First-principles data

| Crystal | Space group | Functional | Remark | Result |
|---|---|---|---|---|
| Ta2MoPt | Fm-3m | PBEsol | - | E_form -0.27 eV per atom |
| Pd8GaBi2 | C2/m | r2SCAN | - | volume per atom 16.9 A^3/atom |
| BaLaAg10 | Pmmm | r2SCAN | - | volume per atom 22.0 A^3/atom |
| Y2Rh3CuGa4 | P-4m2 | r2SCAN | - | volume per atom 17.5 A^3/atom |
| Cu3AlSe4 | I-42m | r2SCAN | - | unscreened free-electron (Drude) plasma energy 3.34 eV; lowest plasmon frequency 1.91 eV; width Δ(ħω) of the transparency band above the plasmon 0.33 eV; absorptance averaged over the solar spectrum in the opaque limit 52 %; daylight transmission at 10 nm thickness 89 %; width of the energy range where the principal components of Re ε differ in sign 0.00 eV |
| Cd5ZnBr12 | C2/m | r2SCAN+rVV10 shifted to the HSE06 gap | - | direct optical absorption onset E_onset at 1 μm⁻¹ 4.30 eV; theoretical absorption onset relative to the band gap 0.20 eV; direct optical absorption onset E_onset at 10 μm⁻¹ 4.97 eV; direct absorption coefficient at 589 nm 0.00 per μm; maximum theoretical PV efficiency for a 0.5-micrometer-thick absorber (direct absorption only) 0.0 % |
| MgWO4 | C2/c | r2SCAN+rVV10 | - | average atomic basin volume of magnesium from Bader analysis 4.8 Å³; average atomic basin volume of tungsten from Bader analysis 9.2 Å³; average atomic basin volume of oxygen from Bader analysis 14.0 Å³ |
| (H3O)Na3(UO2)2(SeO3)4·H2O | P-1 | r2SCAN+rVV10 | - | hole effective mass at 18° from the a axis 5.2 m0; hole effective mass at 25° from the normal to the ac plane 12 m0; hole effective mass along a direction 22° from [10−1] 14 m0 |
| Rb2HoPuTe4 | P2/m | r2SCAN+rVV10 | 4f levels left out | distance to the convex hull 1 meV/atom; D_calc 6.04 g/cm^3; total moment (4f moments not included) 0.00 μB per formula unit |
| Ag4Au2In | C2/m | r2SCAN | - | real dielectric function ε1(633 nm) -13; imaginary part of the relative permittivity at 633 nm 12 |
| ErNbN2 | P63/mmc | r2SCAN+rVV10 | - | rigidity modulus 182 GPa; E 444 GPa |
| Li4AlRhO6 | C2 | r2SCAN | - | Js 0.23 T; DOS spin polarization at EF -100 % |